DFT results

Crystal, Symmetry, Functional, Result
Na3TlI4, Cmmm, r2SCAN+D3(BJ), unit cell volume (16 atoms) 567.7 Å³
B₂N₂Nb₅, "Cmmm, #65", DFT-r2SCAN, unit cell volume (Z = 2) 217.8 Å³; volume per atom 12.10 Å³
Y-Sc-In compound YScIn, "P4/nmm, #129", r2SCAN+SOC, unit cell volume 162.1 Å³; number of atoms in the cell 6
CuCo2O4, R3m, MACE-MPA-0 (machine-learned potential), "unit cell volume (hexagonal axes, Z = 6) 420.6 Å³"
silver tantalate (AgTaO₃), "R-3, #148", DFT-HSE06, "unit cell volume (hexagonal axes, 30 atoms) 414.9 Å³"
Hf3Zn2Al, P4/mmm, DFT-r2SCAN, unit cell volume 107.9 Å³; number of atoms in the cell 6
calcium iodide (CaI₂), "R-3m, #166", vdW-DF3-opt1, unit cell volume (hexagonal axes) 702.7 Å³; number of atoms in the cell 18
rubidium thallium tin fluoride (RbTlSnF₆), "P3m1, #156", DFT-r2SCAN, unit cell volume 151.3 Å³; number of atoms in the cell 9